Compound, Space group, Functional, Bulk elastic modulus [GPa]
Ba5Al5Si, P-6m2, DFT (r2SCAN), 33
Hf4MoN4, I4/m, DFT (r2SCAN), 257